tetragonal Ga2In3N5 (space group I-4m2, tetragonal) by r²SCAN => average electron effective mass 0.06 m_0
monoclinic CsHSe (space group Pm, monoclinic) by rev-vdW-DF2 => average electron effective mass 0.40 m_0
tetragonal Al2Se4Si7Zn3 (space group P-4m2, tetragonal) by HSE06 with spin-orbit coupling where it matters, over all directions => average electron effective mass 0.27 m_0
Sr6CdHf(BO3)6 (space group R-3) by r²SCAN => average electron effective mass 0.66 m_0
monoclinic CrNO9RbU (space group P2_1/c, monoclinic) by r²SCAN => average electron effective mass 15.00 m_0
trigonal AcCs3O8V2 (space group P-3m1, trigonal) by r²SCAN => average electron effective mass 1.50 m_0
orthorhombic CaP14Zn (space group Pnma, orthorhombic) by r²SCAN => average electron effective mass 0.93 m_0
monoclinic HfS8Sn2Ti (space group C2/m, monoclinic) by r²SCAN => average electron effective mass 0.26 m_0
monoclinic Cs2Pb2SeTe2 (space group C2/m, monoclinic) by r2SCAN+rVV10 => average electron effective mass 0.69 m_0
Zr3GeO8 (space group I-42m) by r2SCAN, without spin-orbit coupling, over all directions => average electron effective mass 1.52 m_0
monoclinic BiI2PS2 (space group Pm, monoclinic) by r²SCAN => average electron effective mass 0.36 m_0
monoclinic MgO6Pd2Rb2 (space group C2/m, monoclinic) by r²SCAN => average electron effective mass 1.90 m_0
tetragonal H6KMnNa (space group P4/nmm, tetragonal) by rMGGAC => average electron effective mass 1.65 m_0
orthorhombic CdMg3S3Se (space group Pmm2, orthorhombic) by PBEsol => average electron effective mass 0.22 m_0
orthorhombic AgBr3Fr4 (space group Cmmm, orthorhombic) by r2SCAN+rVV10 => average electron effective mass 0.56 m_0
LiBeN (space group P21/c) by r²SCAN => average electron effective mass 0.58 m_0